DFT results

At the DFT-r2SCAN level, O6 Pa1 Tl2 W1 in Fm-3m shows an energy above the ground-state hull of 104 meV per atom, a cohesive energy of 5.90 eV atom⁻¹, an electronic density of states at the Fermi level N(EF) of 0.39 per eV per atom, a Sommerfeld parameter γ from the bare DOS at EF of 9.2 mJ/(mol K²), a crystallographic density Dx of 10.4 g/cm3 and a ΔEf with SOC of -2.314 eV atom⁻¹.

At the DFT-r2SCAN level, Cu1 Si2 Y2 in C2/m shows an energy above the ground-state hull of 44 meV per atom, a cohesive energy of 5.05 eV atom⁻¹, an electronic density of states at the Fermi level N(EF) of 0.41 per eV per atom, a Sommerfeld parameter γ from the bare DOS at EF of 4.80 mJ/(mol K²) and a crystallographic density Dx of 5.10 g/cm3.

At the DFT-r2SCAN level, Ba1 Mg5 Si3 in Cmcm shows an energy above the ground-state hull of 37 meV per atom, a cohesive energy of 3.00 eV atom⁻¹, an electronic density of states at the Fermi level N(EF) of 0.03 per eV per atom, a Sommerfeld parameter γ from the bare DOS at EF of 0.54 mJ/(mol K²) and a crystallographic density Dx of 2.73 g/cm3.

At the DFT-r2SCAN level, Mg2Pd9Sn in I4mm shows an energy above the ground-state hull of 8 meV per atom, a cohesive energy of 4.10 eV atom⁻¹, an electronic density of states at the Fermi level N(EF) of 0.76 per eV per atom, a Sommerfeld parameter γ from the bare DOS at EF of 21.6 mJ/(mol K²), a crystallographic density Dx of 10.05 g/cm3 and a ΔEf with SOC of -0.469 eV atom⁻¹.

At the DFT-r2SCAN level, Pd9 Pt1 Sc2 in P4/mmm shows an energy above the ground-state hull of 42 meV per atom, a cohesive energy of 4.81 eV atom⁻¹, an electronic density of states at the Fermi level N(EF) of 0.68 per eV per atom, a Sommerfeld parameter γ from the bare DOS at EF of 19.1 mJ/(mol K²), a crystallographic density Dx of 11.13 g/cm3 and a ΔEf with SOC of -0.589 eV atom⁻¹.

According to DFT-r2SCAN, Ga3 Mg2 Zn3 in Pmmm has an energy above the ground-state hull of 80 meV per atom, a cohesive energy of 2.09 eV atom⁻¹, an electronic density of states at the Fermi level N(EF) of 0.29 per eV per atom, a Sommerfeld parameter γ from the bare DOS at EF of 5.44 mJ/(mol K²) and a crystallographic density Dx of 5.68 g/cm3.

According to DFT-r2SCAN, Ca2 Ga1 Ge1 in P21/m has an energy above the ground-state hull of 12 meV per atom, a cohesive energy of 3.41 eV atom⁻¹, an electronic density of states at the Fermi level N(EF) of 0.37 per eV per atom, a Sommerfeld parameter γ from the bare DOS at EF of 3.48 mJ/(mol K²) and a crystallographic density Dx of 3.64 g/cm3.

At the r2SCAN+rVV10 level, Bi2 Pd1 Sn6 in P-62m shows an energy above the ground-state hull of 121 meV per atom, a cohesive energy of 3.37 eV atom⁻¹, an electronic density of states at the Fermi level N(EF) of 0.41 per eV per atom, a Sommerfeld parameter γ from the bare DOS at EF of 8.64 mJ/(mol K²), a crystallographic density Dx of 8.43 g/cm3 and a ΔEf with SOC of 0.010 eV atom⁻¹.

At the r2SCAN+rVV10 level, As1 Te1 in P-1 shows an energy above the ground-state hull of 85 meV per atom, a cohesive energy of 2.70 eV atom⁻¹, an electronic density of states at the Fermi level N(EF) of 0.012 per eV per atom, a Sommerfeld parameter γ from the bare DOS at EF of 0.06 mJ/(mol K²), a crystallographic density Dx of 5.39 g/cm3 and a ΔEf with SOC of 0.080 eV atom⁻¹.

At the DFT-r2SCAN level, Ca2 Ni2 Rh1 in Immm shows an energy above the ground-state hull of 29 meV per atom, a cohesive energy of 4.02 eV atom⁻¹, an electronic density of states at the Fermi level N(EF) of 0.42 per eV per atom, a Sommerfeld parameter γ from the bare DOS at EF of 5.00 mJ/(mol K²) and a crystallographic density Dx of 5.44 g/cm3.

According to DFT-r2SCAN, Ca1 P1 Sc1 in I4/mmm has an energy above the ground-state hull of 55 meV per atom, a cohesive energy of 4.28 eV atom⁻¹, an electronic density of states at the Fermi level N(EF) of 0.49 per eV per atom, a Sommerfeld parameter γ from the bare DOS at EF of 3.48 mJ/(mol K²) and a crystallographic density Dx of 2.87 g/cm3.

According to DFT-r2SCAN, Pr2ReC2 in Pnma (remark: 4f levels left out) has an energy above the ground-state hull of 0.0 meV per atom, an electronic density of states at the Fermi level N(EF) of 0.39 per eV per atom, a Sommerfeld parameter γ from the bare DOS at EF of 4.55 mJ/(mol K²), a crystallographic density Dx of 8.70 g/cm3 and a ΔEf with SOC of -0.344 eV atom⁻¹.

At the DFT-r2SCAN level, Li4Sc3PaS8 in R-3m shows an energy above the ground-state hull of 37 meV per atom, a cohesive energy of 4.94 eV atom⁻¹, an electronic density of states at the Fermi level N(EF) of 0.39 per eV per atom, a Sommerfeld parameter γ from the bare DOS at EF of 14.6 mJ/(mol K²), a crystallographic density Dx of 3.61 g/cm3 and a ΔEf with SOC of -1.919 eV atom⁻¹.

According to DFT-r2SCAN, Ag3Au4Sn2 in P-1 has an energy above the ground-state hull of 63 meV per atom, a cohesive energy of 3.24 eV atom⁻¹, an electronic density of states at the Fermi level N(EF) of 0.23 per eV per atom, a Sommerfeld parameter γ from the bare DOS at EF of 4.77 mJ/(mol K²), a crystallographic density Dx of 13.21 g/cm3 and a ΔEf with SOC of -0.026 eV atom⁻¹.

According to DFT-r2SCAN, Ga1 V3 in P4/mmm has an energy above the ground-state hull of 45 meV per atom, a cohesive energy of 4.45 eV atom⁻¹, an electronic density of states at the Fermi level N(EF) of 0.55 per eV per atom, a Sommerfeld parameter γ from the bare DOS at EF of 5.20 mJ/(mol K²) and a crystallographic density Dx of 6.69 g/cm3. In the lab, Ga1 V3 (A15, Pm-3n) shows a Sommerfeld coefficient of 96 mJ/(mol K²). In the lab, Ga1 V3 (Pm-3n) shows a density of 6.64 g/cm³ (x-ray lattice parameters).

At the DFT-r2SCAN level, Al2 Hf5 N3 in R-3m shows an energy above the ground-state hull of 33 meV per atom, a cohesive energy of 6.65 eV atom⁻¹, an electronic density of states at the Fermi level N(EF) of 0.34 per eV per atom, a Sommerfeld parameter γ from the bare DOS at EF of 8.0 mJ/(mol K²), a crystallographic density Dx of 11.09 g/cm3 and a ΔEf with SOC of -1.315 eV atom⁻¹.

According to DFT-r2SCAN, Au6 Cu1 In3 in R-3 has an energy above the ground-state hull of 33 meV per atom, a cohesive energy of 3.31 eV atom⁻¹, an electronic density of states at the Fermi level N(EF) of 0.31 per eV per atom, a Sommerfeld parameter γ from the bare DOS at EF of 7.3 mJ/(mol K²), a crystallographic density Dx of 13.96 g/cm3 and a ΔEf with SOC of -0.154 eV atom⁻¹.

At the DFT-r2SCAN level, Ca4RhGa3 in Pmm2 shows an energy above the ground-state hull of 34 meV per atom, a cohesive energy of 3.32 eV atom⁻¹, an electronic density of states at the Fermi level N(EF) of 0.55 per eV per atom, a Sommerfeld parameter γ from the bare DOS at EF of 10.48 mJ/(mol K²) and a crystallographic density Dx of 3.89 g/cm3.

At the DFT-r2SCAN level, Na11 O8 Zn2 in Pmm2 shows an energy above the ground-state hull of 61 meV per atom, a cohesive energy of 3.17 eV atom⁻¹, an electronic density of states at the Fermi level N(EF) of 0.34 per eV per atom, a Sommerfeld parameter γ from the bare DOS at EF of 16.6 mJ/(mol K²) and a crystallographic density Dx of 2.94 g/cm3.

According to r2SCAN+rVV10, As2 Ir1 Y6 in P-62m has an energy above the ground-state hull of 83 meV per atom, a cohesive energy of 5.41 eV atom⁻¹, an electronic density of states at the Fermi level N(EF) of 0.36 per eV per atom, a Sommerfeld parameter γ from the bare DOS at EF of 7.56 mJ/(mol K²), a crystallographic density Dx of 6.51 g/cm3 and a ΔEf with SOC of -0.983 eV atom⁻¹.

According to DFT-r2SCAN, NiCu in P63/mmc has an energy above the ground-state hull of 49 meV per atom, a cohesive energy of 4.22 eV atom⁻¹, an electronic density of states at the Fermi level N(EF) of 0.58 per eV per atom, a Sommerfeld parameter γ from the bare DOS at EF of 2.74 mJ/(mol K²) and a crystallographic density Dx of 9.32 g/cm3.

At the DFT-r2SCAN level, Ca6 N1 O1 Sn2 in Fm-3m shows an energy above the ground-state hull of 0.0 meV per atom, a cohesive energy of 4.06 eV atom⁻¹, an electronic density of states at the Fermi level N(EF) of 0.47 per eV per atom, a Sommerfeld parameter γ from the bare DOS at EF of 11.1 mJ/(mol K²), a crystallographic density Dx of 3.70 g/cm3 and a ΔEf with SOC of -1.400 eV atom⁻¹.

At the DFT-r2SCAN level, Co4 Ga3 Zn1 in R-3m shows an energy above the ground-state hull of 22 meV per atom, a cohesive energy of 3.75 eV atom⁻¹, an electronic density of states at the Fermi level N(EF) of 0.29 per eV per atom, a Sommerfeld parameter γ from the bare DOS at EF of 5.52 mJ/(mol K²) and a crystallographic density Dx of 9.15 g/cm3.

At the DFT-r2SCAN level, pyrochlore iridate Lu2Ir2O7 shows an energy above the ground-state hull of 2 meV per atom, a cohesive energy of 6.16 eV atom⁻¹, an electronic density of states at the Fermi level N(EF) of 0.24 per eV per atom, a Sommerfeld parameter γ from the bare DOS at EF of 6.2 mJ/(mol K²), a crystallographic density Dx of 11.02 g/cm3 and a ΔEf with SOC of -2.287 eV atom⁻¹.

According to DFT-r2SCAN, Ti4GaAl3 in Pmmm has an energy above the ground-state hull of 6 meV per atom, a cohesive energy of 4.51 eV atom⁻¹, an electronic density of states at the Fermi level N(EF) of 0.67 per eV per atom, a Sommerfeld parameter γ from the bare DOS at EF of 12.64 mJ/(mol K²) and a crystallographic density Dx of 4.46 g/cm3.

According to DFT-r2SCAN, B3 Hf1 Ti1 in Cmcm has an energy above the ground-state hull of 59 meV per atom, a cohesive energy of 6.86 eV atom⁻¹, an electronic density of states at the Fermi level N(EF) of 0.35 per eV per atom, a Sommerfeld parameter γ from the bare DOS at EF of 4.10 mJ/(mol K²), a crystallographic density Dx of 8.36 g/cm3 and a ΔEf with SOC of -0.942 eV atom⁻¹.

According to r2SCAN+rVV10, Ce1 In4 Na1 S8 in R3m has an energy above the ground-state hull of 90 meV per atom, a cohesive energy of 3.99 eV atom⁻¹, an electronic density of states at the Fermi level N(EF) of 0.25 per eV per atom, a Sommerfeld parameter γ from the bare DOS at EF of 8.3 mJ/(mol K²) and a crystallographic density Dx of 4.25 g/cm3.

According to DFT-r2SCAN, Co1 Ir3 Y2 in R-3m has an energy above the ground-state hull of 0.0 meV per atom, a cohesive energy of 6.46 eV atom⁻¹, an electronic density of states at the Fermi level N(EF) of 0.53 per eV per atom, a Sommerfeld parameter γ from the bare DOS at EF of 7.56 mJ/(mol K²), a crystallographic density Dx of 13.04 g/cm3 and a ΔEf with SOC of -0.741 eV atom⁻¹.

According to r2SCAN+rVV10, Tl3PaU2Se6 in C2/m has an energy above the ground-state hull of 57 meV per atom, a cohesive energy of 4.68 eV atom⁻¹, an electronic density of states at the Fermi level N(EF) of 0.28 per eV per atom, a Sommerfeld parameter γ from the bare DOS at EF of 8.0 mJ/(mol K²), a crystallographic density Dx of 8.52 g/cm3 and a ΔEf with SOC of -1.122 eV atom⁻¹.

At the DFT-r2SCAN level, Ca2 Ge3 Ir4 Sn1 in P-4m2 shows an energy above the ground-state hull of 47 meV per atom, a cohesive energy of 5.39 eV atom⁻¹, an electronic density of states at the Fermi level N(EF) of 0.40 per eV per atom, a Sommerfeld parameter γ from the bare DOS at EF of 9.5 mJ/(mol K²), a crystallographic density Dx of 10.51 g/cm3 and a ΔEf with SOC of -0.619 eV atom⁻¹.

At the DFT-r2SCAN level, V5Cr4 in I4/mmm shows an energy above the ground-state hull of 37 meV per atom, a cohesive energy of 4.11 eV atom⁻¹, an electronic density of states at the Fermi level N(EF) of 0.89 per eV per atom, a Sommerfeld parameter γ from the bare DOS at EF of 18.99 mJ/(mol K²) and a crystallographic density Dx of 6.79 g/cm3.

At the DFT-r2SCAN level, N9 Sc1 Ti9 in P-1 shows an energy above the ground-state hull of 18 meV per atom, a cohesive energy of 6.60 eV atom⁻¹, an electronic density of states at the Fermi level N(EF) of 0.40 per eV per atom, a Sommerfeld parameter γ from the bare DOS at EF of 17.7 mJ/(mol K²) and a crystallographic density Dx of 5.19 g/cm3.